| Compound | Symmetry | Method | Result |
|---|---|---|---|
| TiMg$_{2}$B$_{6}$ | C2/m | MACE-MPA-0 (machine-learned potential) | cell volume 163.4 Å³; number of formula units Z 2 |
| CdCu$_{2}$SiS$_{4}$ | Pmc2$_{1}$ | HSE06 hybrid DFT | volume of the conventional unit cell 622.7 Å³; number of formula units Z 4 |
| VNbNa$_{2}$S$_{4}$ | P$\bar{6}$m2 | GGA-PBEsol | unit-cell volume 134.0 Å³; number of atoms in the cell 8 |
| monoclinic calcium carbide-II | - | DFT-LDA | conventional cell volume (12 atoms) 179.5 Å³; volume per atom 14.96 Å³ |
| AuBi$_{5}$Ag$_{6}$Cs$_{12}$Cl$_{36}$ | C2/m | HSEsol | cell volume (120 atoms) 3650 Å³; volume per atom 30.42 Å³ |
| Zr$_{2}$Cu$_{2}$O$_{5}$ | P$\bar{1}$ | r2SCAN meta-GGA | volume of the unit cell 823.0 Å³; number of atoms in the cell 72 |
| ScBi2AlO6 | R3 | PW91 | conventional cell volume (hexagonal axes) 381.3 Å³; number of atoms in the cell 30 |
| Y$_{2}$O$_{3}$ (yttria) | Pbcn | MACE-MPA-0 (machine-learned potential) | unit cell volume (20 atoms) 289.1 Å³; volume per atom 14.45 Å³ |
| stannite-type InZn$_{2}$CuSe$_{4}$ | - | r2SCAN meta-GGA | cell volume V (16 atoms) 378.2 Å³ |
| ZnHg$_{4}$S$_{5}$ | I$\bar{4}$m2 | Stillinger-Weber (force field) | unit cell volume (20 atoms) 479.1 Å³ |
| Cu$_{2}$ZnSnSe$_{4}$ (CZTSe) | I$\bar{4}$2m | r2SCAN meta-GGA | volume of the conventional unit cell (Z = 2) 369.6 Å³ |
| VWS2Se2 | P3m1 | PBE+D3(BJ) | unit cell volume 109.1 Å³; number of atoms in the cell 6 |